Calculated properties

Zr3CoIn (C2/m) was studied in r²SCAN, where its elastic constant (C44) equals 54.9 GPa, its elastic constant (C55) equals 44.7 GPa, its elastic constant (C66) equals 31.1 GPa, its elastic constant (C15) equals -20.1 GPa, its elastic constant (C25) equals 15.7 GPa and its elastic constant (C35) equals 19.8 GPa.

Within r²SCAN, tetragonal Ir4YLaSi4 (#123) is found to have an elastic constant (C11) of 327 GPa, an elastic constant (C12) of 138 GPa, an elastic constant (C13) of 94.4 GPa, an elastic constant (C33) of 231 GPa, an elastic constant (C44) of 113 GPa and an elastic constant (C66) of 151 GPa.

Within r2SCAN+U, monoclinic Nb2FeCa2O8 (#15) is found to have an elastic constant (C44) of 56.1 GPa, an elastic constant (C55) of 47.6 GPa, an elastic constant (C66) of 33.6 GPa, an elastic constant (C15) of 22.1 GPa, an elastic constant (C25) of -0.6 GPa and an elastic constant (C35) of 24.4 GPa.

demicheleite-(I) (BiSI) (Pnma) was studied in r2SCAN+rVV10, where its elastic constant (C11) equals 36.3 GPa, its elastic constant (C12) equals 11.8 GPa, its elastic constant (C13) equals 10.5 GPa, its elastic constant (C22) equals 61.5 GPa, its elastic constant (C23) equals 19.4 GPa and its elastic constant (C33) equals 29.3 GPa.

HfRuPtAl (I-4m2) was studied in r²SCAN, where its elastic constant (C11) equals 301 GPa, its elastic constant (C12) equals 178 GPa, its elastic constant (C13) equals 155 GPa, its elastic constant (C33) equals 331 GPa, its elastic constant (C44) equals 101 GPa and its elastic constant (C66) equals 156 GPa.

Within r²SCAN, orthorhombic NbAsO4 (#33) is found to have an elastic constant (C11) of 164 GPa, an elastic constant (C12) of 26.1 GPa, an elastic constant (C13) of 27.7 GPa, an elastic constant (C22) of 107 GPa, an elastic constant (C23) of 29.4 GPa and an elastic constant (C33) of 164 GPa.

orthorhombic CrAlZnS4 (#74) was studied in r²SCAN, where its elastic constant (C44) equals 62.5 GPa, its elastic constant (C55) equals 64.2 GPa and its elastic constant (C66) equals 33.9 GPa.

Within r²SCAN, cubic Rh3SmC (#221) is found to have an elastic constant (C11) of 308 GPa, an elastic constant (C12) of 158 GPa and an elastic constant (C44) of 75.7 GPa.

Within r²SCAN, Ni5B2 (C2/c) is found to have an elastic constant (C44) of 118 GPa, an elastic constant (C55) of 135 GPa, an elastic constant (C66) of 70.5 GPa, an elastic constant (C15) of 3.0 GPa, an elastic constant (C25) of -4.4 GPa and an elastic constant (C35) of 8.1 GPa.

Within r²SCAN, orthorhombic FeAs4 (#20) is found to have an elastic constant (C44) of 56.1 GPa, an elastic constant (C55) of 79.1 GPa and an elastic constant (C66) of 114 GPa.

monoclinic Zr6CP2 (#12) was studied in r²SCAN, where its elastic constant (C46) equals -17.2 GPa.

Within r2SCAN+rVV10, monoclinic Zr2InS4 (#10) is found to have an elastic constant (C11) of 108 GPa, an elastic constant (C12) of 28.3 GPa, an elastic constant (C13) of 11.5 GPa, an elastic constant (C22) of 108 GPa, an elastic constant (C23) of 11.9 GPa and an elastic constant (C33) of 53.1 GPa.

Within r²SCAN, orthorhombic Zn8Ag3La3 (#71) is found to have an elastic constant (C11) of 128 GPa, an elastic constant (C12) of 61.7 GPa, an elastic constant (C13) of 36.4 GPa, an elastic constant (C22) of 108 GPa, an elastic constant (C23) of 59.9 GPa and an elastic constant (C33) of 116 GPa.

Within r²SCAN, Pd5CuAg2 (I4/mmm) (remark: elastically unstable) is found to have an elastic constant (C11) of 146 GPa, an elastic constant (C12) of 163 GPa, an elastic constant (C13) of 146 GPa, an elastic constant (C33) of 181 GPa, an elastic constant (C44) of 77.5 GPa and an elastic constant (C66) of 107 GPa.

Within r²SCAN, BaNp(PO4)2 (C2/c) is found to have an elastic constant (C46) of -13.7 GPa.

Within r²SCAN, orthorhombic PdCaAs2 (#63) is found to have an elastic constant (C11) of 89.9 GPa, an elastic constant (C12) of 69.6 GPa, an elastic constant (C13) of 47.1 GPa, an elastic constant (C22) of 131 GPa, an elastic constant (C23) of 75.6 GPa and an elastic constant (C33) of 139 GPa.

orthorhombic InScMgTe3 (#63) was studied in r2SCAN+rVV10, where its elastic constant (C44) equals 1.1 GPa, its elastic constant (C55) equals 24.6 GPa and its elastic constant (C66) equals 24.7 GPa.

triclinic V4FeCoO12 (#1) was studied in r2SCAN+U, where its elastic constant (C11) equals 116 GPa, its elastic constant (C12) equals 46.2 GPa, its elastic constant (C13) equals 43.8 GPa, its elastic constant (C22) equals 101 GPa, its elastic constant (C23) equals 41.5 GPa and its elastic constant (C33) equals 95.5 GPa.

Within r²SCAN, rhombohedral Sr6ScGaB6O18 (#148) is found to have an elastic constant (C15) of 11.1 GPa.

orthorhombic CrLaSe3 (#62) was studied in r²SCAN, where its elastic constant (C11) equals 98.3 GPa, its elastic constant (C12) equals 51.3 GPa, its elastic constant (C13) equals 60.2 GPa, its elastic constant (C22) equals 143 GPa, its elastic constant (C23) equals 43.2 GPa and its elastic constant (C33) equals 131 GPa.

Within r²SCAN, orthorhombic NiLaSi2 (#63) is found to have an elastic constant (C11) of 175 GPa, an elastic constant (C12) of 81.0 GPa, an elastic constant (C13) of 63.5 GPa, an elastic constant (C22) of 197 GPa, an elastic constant (C23) of 80.7 GPa and an elastic constant (C33) of 213 GPa.

Within r2SCAN+rVV10, monoclinic AuAsSe (#14) is found to have an elastic constant (C46) of -4.0 GPa.

BaAg2GeSe2S2 (C2) was studied in r2SCAN+rVV10, where its elastic constant (C11) equals 83.8 GPa, its elastic constant (C12) equals 27.8 GPa, its elastic constant (C13) equals 35.8 GPa, its elastic constant (C22) equals 53.0 GPa, its elastic constant (C23) equals 30.0 GPa and its elastic constant (C33) equals 83.9 GPa.

Within r²SCAN, hexagonal Zr6Ge2Si (#189) is found to have an elastic constant (C11) of 231 GPa, an elastic constant (C12) of 77.4 GPa, an elastic constant (C13) of 89.2 GPa, an elastic constant (C33) of 185 GPa and an elastic constant (C44) of 86.6 GPa.

Within r2SCAN+rVV10, C12H10Cl2N4Zn (C2/c) is found to have an elastic constant (C11) of 18.0 GPa, an elastic constant (C12) of 15.5 GPa, an elastic constant (C13) of 12.6 GPa, an elastic constant (C22) of 25.3 GPa, an elastic constant (C23) of 22.3 GPa and an elastic constant (C33) of 44.7 GPa.

monoclinic Y4CaS7 (#8) was studied in r²SCAN, where its elastic constant (C46) equals -3.4 GPa.

Ti4PdCu (Cmmm) was studied in r²SCAN, where its elastic constant (C44) equals 82.5 GPa, its elastic constant (C55) equals 83.9 GPa and its elastic constant (C66) equals 82.6 GPa.

monoclinic CuTh2P3O12 (#15) was studied in r²SCAN, where its elastic constant (C44) equals 40.3 GPa, its elastic constant (C55) equals 26.9 GPa, its elastic constant (C66) equals 35.0 GPa, its elastic constant (C15) equals 17.7 GPa, its elastic constant (C25) equals -3.0 GPa and its elastic constant (C35) equals -15.1 GPa.

Within r²SCAN, monoclinic AlPd3Mn2 (#10) is found to have an elastic constant (C46) of 21.0 GPa.

Within r²SCAN, cubic IrVGe (#216) is found to have an elastic constant (C11) of 277 GPa, an elastic constant (C12) of 169 GPa and an elastic constant (C44) of 91.4 GPa.

Heusler Co2MnGa (Fm-3m) was studied in r²SCAN, where its elastic constant (C11) equals 264 GPa, its elastic constant (C12) equals 158 GPa and its elastic constant (C44) equals 158 GPa.

Within r²SCAN, NbVB2 (Amm2) is found to have an elastic constant (C11) of 591 GPa, an elastic constant (C12) of 149 GPa, an elastic constant (C13) of 111 GPa, an elastic constant (C22) of 497 GPa, an elastic constant (C23) of 153 GPa and an elastic constant (C33) of 562 GPa.